| Formula | Symmetry | Theory | Result | measured |
|---|---|---|---|---|
| ZrLi2TeO6 | R3 | HSE06 hybrid DFT | calculated Eg (direct) 5.34 eV; calculated fundamental gap including spin–orbit effects 4.99 eV; calculated density 5.12 g/cc; energy relative to competing phases 1 meV/atom | band gap = 4.06 eV |
| (O2)ZrF5 | Cmmm | HSE06 hybrid DFT | calculated Eg (direct) 1.21 eV | - |